Simulation summary

| Formula | Space group | Functional | Result |
|---|---|---|---|
| NaIO2F2 | Cmcm, #63 | PBEsol | volume of the unit cell 373.2 Å³; number of atoms in the cell 24; volume per atom 15.55 Å³ |
| MoNb | Cmmm, #65 | PET-MAD-S 1.6 (machine-learned potential) | volume of the unit cell 67.30 Å³; number of atoms in the cell 4 |
| CrMgCl6 | R-3, #148 | PBEsol | volume of the conventional unit cell (hexagonal axes) 497.5 Å³; number of atoms in the cell 24 |
| AuMoTi2 | P4/mmm, #123 | r²SCAN | volume of the unit cell 64.96 Å³; number of formula units Z 1; volume per atom 16.24 Å³ |
| NiHo2BaO5 | Immm, #71 | PBE | unit-cell volume 247.0 Å³; number of atoms in the cell 18 |
| HgCd2Zn3Te6 | Cm, #8 | PBEsol | unit cell volume (24 atoms) 744.8 Å³ |
| ordered Ge0.5Si0.5C | R3m, #160 | PBEsol | cell volume V (hexagonal axes, 12 atoms) 138.5 Å³ |
| ScRbSe4 | P4/nbm, #125 | r²SCAN+rVV10 | unit-cell volume (12 atoms) 309.8 Å³; volume per atom 25.82 Å³ |
| La3Tl5 | Cmcm | r²SCAN+rVV10 | unit-cell volume 945.9 Å³; number of atoms in the cell 32 |
| TmTb3 | I4/mmm, #139 | r²SCAN | cell volume V (Z = 2) 252.4 Å³; volume per atom 31.55 Å³ |
| Ni3Ir | I4/mmm | r²SCAN | cell volume (8 atoms) 92.80 Å³ |
| PtCa4 | P2/m, #10 | PET-OMat-S (machine-learned potential) | volume of the unit cell (5 atoms) 183.7 Å³ |
| Be2CuBSe4 | I-42m, #121 | r²SCAN | volume of the unit cell 272.6 Å³; number of atoms in the cell 16 |
| Cu2YBaGe2 | P-3m1, #164 | r²SCAN | conventional cell volume (6 atoms) 133.1 Å³ |
| Sn2NaSbS4 | Cm, #8 | r²SCAN+rVV10 | cell volume 397.1 Å³; number of formula units Z 2 |
| Zn2SiS4 | I-42m | HSE06 | cell volume (Z = 2) 295.1 Å³ |
| SnGaNaO4 | I-4, #82 | r²SCAN | unit-cell volume 223.3 Å³; number of formula units Z 2 |
| Ca3STe2 | P-3m1, #164 | PBEsol | unit-cell volume (Z = 1) 167.5 Å³ |
| GaCuMn2 | F-43m, #216 | r²SCAN+rVV10 | unit-cell volume (16 atoms) 212.3 Å³ |
| Cu4Sr3RbCl12 | R32, #155 | r²SCAN+U+rVV10 | cell volume (hexagonal axes, 60 atoms) 1854 Å³ |
| Al4CuCo2Ru | R-3m, #166 | rSCAN | unit-cell volume (hexagonal axes) 294.1 Å³; number of formula units Z 3 |
| SnZnAgNaS4 | I-4, #82 | PBEsol | volume of the unit cell 371.2 Å³; number of atoms in the cell 16 |
| Ca16Hf15TeO48 | P-1 | PBEsol | cell volume V (Z = 1) 1010 Å³ |
| Ni2Nb | C2/m, #12 | PBEsol | unit cell volume (Z = 2) 75.77 Å³ |